Calculated properties

r2SCAN gives Ba2SrZrAl2O9 [P-3m1] a volume of the conventional unit cell of 188.8 Å³, a number of atoms in the cell of 15 and a volume per atom of 12.58 Å³.
PBEsol gives Rb2HgF4 [I4/mmm] a conventional cell volume of 288.0 Å³ and a number of atoms in the cell of 14.
PET-OMat-S (machine-learned potential) gives Bi3InSe6 [P21/m] a conventional cell volume (Z = 2) of 672.3 Å³.
PBEsol gives Cs$_{2}$YScS$_{4}$ [P$\bar{3}$m1, no. 164] a unit cell volume of 210.2 Å³ and a number of atoms in the cell of 8.
r2SCAN gives Ta$_{2}$TcRu [Fm$\bar{3}$m, no. 225] a unit cell volume of 252.5 Å³ and a number of formula units Z of 4.
SOGGA predicts that MgV2S4 [Pnnm] has a unit cell volume of 221.6 Å³ and a number of atoms in the cell of 14.
PBEsol predicts that WMn$_{2}$Pt [P4/mmm, no. 123] has a conventional cell volume (Z = 1) of 51.71 Å³ and a volume per atom of 12.93 Å³.
MACE-MPA-0 (machine-learned potential) predicts that RhCo$_{3}$ [P6$_{3}$/mmc, no. 194] has a unit cell volume of 95.09 Å³, a number of formula units Z of 2 and a volume per atom of 11.89 Å³.
PET-OMAD-S (machine-learned potential) gives TaNbCN [P3m1, no. 156] a unit cell volume (Z = 1) of 43.89 Å³.
r2SCAN+rVV10 gives MoIn31Sn16SbTe15 [P1] a cell volume V of 2278 Å³ and a number of formula units Z of 1.
vdW-DF-C09 gives ZrRu$_{2}$Ge [Fm$\bar{3}$m, no. 225] a unit cell volume (16 atoms) of 242.8 Å³.
r2SCAN gives Cs$_{2}$Rb$_{2}$K$_{3}$NaS$_{4}$ [Fmm2, no. 42] a unit cell volume of 1620 Å³ and a number of formula units Z of 4.
HSE06+D3 predicts that thallium antimony telluride (TlSbTe$_{2}$) [R$\bar{3}$m, no. 166] has a volume of the unit cell (hexagonal axes) of 378.5 Å³ and a number of atoms in the cell of 12.
PBEsol predicts that In$_{2}$GaAlN$_{4}$ [Pm, no. 6] has a conventional cell volume of 105.1 Å³, a number of formula units Z of 1 and a volume per atom of 13.14 Å³.
r2SCAN predicts that VWCrMn [F-43m] has a cell volume V (Z = 4) of 206.6 Å³.
r2SCAN+rVV10 gives PbCl2-type barium bromide a cell volume V of 402.8 Å³ and a number of formula units Z of 4.
B3LYP predicts that SmNbO4 [C2/c] has a conventional cell volume (24 atoms) of 323.3 Å³.
PBE gives Al4PN3 [P-43m] a cell volume (Z = 1) of 103.3 Å³.
PBEsol gives NaCl-type strontium oxide a unit-cell volume of 135.2 Å³, a number of formula units Z of 4 and a volume per atom of 16.91 Å³.
LDA gives MgZnO$_{2}$ [P$\bar{4}$m2, no. 115] a conventional cell volume of 90.85 Å³ and a number of atoms in the cell of 8.
r2SCAN predicts that Al3GaSe6 [Cm] has a conventional cell volume of 557.3 Å³, a number of formula units Z of 2 and a volume per atom of 27.87 Å³.
PBEsol gives Cd$_{2}$GeSiAs$_{4}$ [I$\bar{4}$2m, no. 121] a volume of the unit cell of 391.2 Å³ and a number of formula units Z of 2.
r2SCAN gives Pb$_{2}$P$_{3}$O$_{10}$ [Cm, no. 8] a cell volume (30 atoms) of 399.3 Å³.
PBEsol gives CdHg$_{4}$S$_{4}$Se [R3m, no. 160] a unit-cell volume (hexagonal axes) of 776.8 Å³, a number of formula units Z of 3 and a volume per atom of 25.89 Å³.
PBEsol gives CrIrZn$_{4}$ [C2/m, no. 12] (remark: not the ground state) a unit cell volume of 161.2 Å³ and a number of formula units Z of 2.
r2SCAN predicts that Mg$_{2}$AlB$_{4}$O [R$\bar{3}$m, no. 166] has a volume of the conventional unit cell (hexagonal axes, 48 atoms) of 448.3 Å³.
r2SCAN predicts that Si$_{3}$C [P$\bar{4}$m2, no. 115] has a volume of the unit cell of 58.68 Å³ and a number of formula units Z of 1.
r2SCAN gives Pd14AlSi [P4/mmm] a unit-cell volume (Z = 1) of 233.9 Å³.
MACE-MPA-0 (machine-learned potential) gives MnRhP$_{4}$ [P2/m, no. 10] a volume of the conventional unit cell (Z = 1) of 83.78 Å³ and a volume per atom of 13.96 Å³.
PBE0 predicts that potassium trimolybdate (K$_{2}$Mo$_{3}$O$_{10}$) [C2/c, no. 15] has a cell volume V (60 atoms) of 1024 Å³.
PBEsol gives ruthenium monoboride (RuB) [Immm, no. 71] a unit cell volume (8 atoms) of 80.93 Å³ and a volume per atom of 10.12 Å³.
r2SCAN+rVV10 gives ScTe$_{2}$ [Immm, no. 71] a cell volume V (12 atoms) of 324.0 Å³.